formula & space group & theory & result \\
\hline
α-quartz-type GaAsO4 & P3121 & SevenNet-0 (machine-learned potential) & unit cell volume 262.8 Å³; number of formula units Z 3 \\
Cs1 H2 N1 & Cm, No. 8 & DFT-r2SCAN & unit cell volume (8 atoms) 149.5 Å³ \\
PdNi & Pm-3m & PET-OMat-S (machine-learned potential) & unit cell volume 26.33 Å³; number of atoms in the cell 2 \\
Sr5Mg & P-62m & DFT-r2SCAN & unit cell volume 296.0 Å³; number of atoms in the cell 6; volume per atom 49.34 Å³ \\
Ge1 Si7 & P3m1, No. 156 & DFT-r2SCAN & unit cell volume (8 atoms) 163.2 Å³ \\
LiCu2I3 & P3m1 & r²SCAN+rVV10 & unit cell volume 168.7 Å³; number of formula units Z 1 \\
inverse spinel Co$_{2}$TiO$_{4}$ & Imma, No. 74 & DFT-PBE & unit cell volume 297.1 Å³; number of formula units Z 4; volume per atom 10.61 Å³ \\
Ir1 La3 O7 & Cmcm, No. 63 & DFT-r2SCAN & unit cell volume 638.4 Å³; number of formula units Z 4; volume per atom 14.51 Å³ \\
Cl3 K1 Ni1 & P6$_{3}$/mmc, No. 194 & r²SCAN+U & unit cell volume (Z = 2) 240.9 Å³ \\
Mg1 Pd4 Sn2 Y1 & R$\bar{3}$m, No. 166 & MACE-MPA-0 (machine-learned potential) & unit cell volume (hexagonal axes) 441.6 Å³; number of formula units Z 3 \\
KNi2P2 & Cmcm & r²SCAN+rVV10 & unit cell volume 370.0 Å³; number of formula units Z 4; volume per atom 18.50 Å³ \\
Ru & - & DFT-PBEsol & unit cell volume (2 atoms) 26.61 Å³; volume per atom 13.31 Å³ \\
O4 Si1 Sn1 & I$\bar{4}$, No. 82 & DFT-PBE & unit cell volume 221.5 Å³; number of atoms in the cell 12 \\
MgZn3Se4 & P-43m & MACE-MPA-0+D3(BJ) (machine-learned potential) & unit cell volume 188.9 Å³; number of formula units Z 1; volume per atom 23.61 Å³ \\
As1 Cl1 Ge2 La4 & I4/mmm, No. 139 & r²SCAN+rVV10 & unit cell volume (Z = 2) 463.4 Å³ \\
Ni1 Pt1 Si4 & R$\bar{3}$m, No. 166 & DFT-r2SCAN & unit cell volume (hexagonal axes) 262.6 Å³; number of atoms in the cell 18; volume per atom 14.59 Å³ \\